Calculated properties

Q: What does r²SCAN give for RhIrP (space group Fm-3m)?
A: The energy of formation is -0.67 eV per atom.

Task: estimate the r2SCAN + SOC result for NaAgBi₂S₄ (space group I4̄m2, No. 119).
Answer: r2SCAN gap with the coupling 0.00 eV

Q: What does r²SCAN give for CuAl (space group P213)?
A: The mean Bader basin volume (Cu) is 18.2 Å³ and the mean Bader basin volume (Al) is 8.5 Å³.

Q: What does r2SCAN+rVV10 give for Sr₃Ca₃TiS₈ (space group R3̄m, No. 166)?
A: The mean Bader charge (Sr) is 1.51 e, the mean Bader charge (Ca) is 1.52 e, the mean Bader charge (Ti) is 1.94 e and the mean Bader charge (S) is -1.38 e.

Q: What does r²SCAN give for ordered In₀.₂₅Ga₀.₇₅N (space group P3m1, No. 156) (at T = 600 K)?
A: The cubic forces at classical thermal displacements percent of harmonic is 21, the four phonon percent of heat carrying phonons scattering is 13 and the tunnelling percent of conductivity is 0.00.

Q: What does r2SCAN shifted to the HSE06 gap give for KSO₂Cl (space group P2₁, No. 4)?
A: The refractive index at 589 nm (at 31° from a) is 1.54, the refractive index at 589 nm (at 11° from c) is 1.74 and the refractive index at 589 nm (along b) is 1.80.

Task: estimate the r²SCAN result for Sm₃NiGaS₇ (space group P6₃, No. 173) (at T = 600 K).
Answer: cubic forces at classical thermal displacements percent of harmonic 25, four phonon percent of heat carrying phonons scattering 9 and tunnelling percent of conductivity 26

Task: estimate the r2SCAN+rVV10 with HSE06 band edges result for CuAu (101)/Al₂SiO₅ (101) (andalusite type).
Answer: electron barrier 3.18 eV

Task: estimate the r²SCAN result for ScZrSe (space group Cmcm, No. 63).
Answer: volume 21.9 Å³ per atom

Task: estimate the r²SCAN result for Cs₃IrO₄ (space group Pnma, No. 62).
Answer: energy of formation -1.23 eV per atom

Q: What does PBEsol give for the (100) surface of SrSnS2 (space group Pmn21) (6.2 Å film) (remark: doubtful)?
A: The work function is 3.40 eV.

Task: estimate the r2SCAN+rVV10 with HSE06 band edges result for P2/c YTaO4(010) on P42/mnm MgF2(100).
Answer: valence offset (film less substrate) 2.25 eV and conduction offset (film less substrate) -1.75 eV

Task: estimate the PBEsol result for UNiSn2 (space group P4/nmm) (remark: not the ground state).
Answer: bulk modulus 93 GPa

Q: What does r²SCAN give for Sc₂WRu₅Si₂ (space group P4/mbm, No. 127)?
A: The sunlight absorbed by an opaque piece is 46 %, the daylight through a 10 nm film is 15 %, the width of hyperbolic range is 0.00 eV and the mean interband ε2 from 800 to 2500 nm is 21.

Task: estimate the HISS result for AgMn2GaTe4 (space group I-42m).
Answer: net moment 0.00 μB per atom

Q: What does r2SCAN+rVV10 give for Y₂B₆O₁₀(OH)₄·H₂O (space group C2/c, No. 15)?
A: The electrons per atom (filled shells, O 2p) is 4.9 and the band centre from the valence band top (filled shells, O 2p) is -2.87 eV.